{"compound": "monoclinic BaBiAlS4 (barium bismuth aluminum sulfide)", "space_group": "P21/m, No. 11", "method": "r2SCAN+rVV10", "field gradient Vzz (Ba) [×10²¹ V/m²]": -6.44, "field gradient's asymmetry (Ba)": 0.18, "quadrupole coupling size (Ba) [MHz]": 36.8, "highest NQR line (Ba) [MHz]": 18.5, "field gradient Vzz (Bi) [×10²¹ V/m²]": 24.3, "field gradient's asymmetry (Bi)": 0.72}
{"compound": "triclinic Bi25FeO39 (bismuth iron oxide)", "space_group": "P1, No. 1", "method": "r2SCAN+U", "mean Bader charge (Bi) [e]": 1.87, "mean Bader charge (Fe) [e]": 1.77, "mean Bader charge (O) [e]": -1.24}